Formula  Space group  System  Functional  Strain energy per atom [meV/atom]  Shear stress [GPa]
Fe5SbAs3  Imm2  +2.25% shear strain between [001] and [100]  PET-OMat-S (machine-learned potential)  1.479  1.465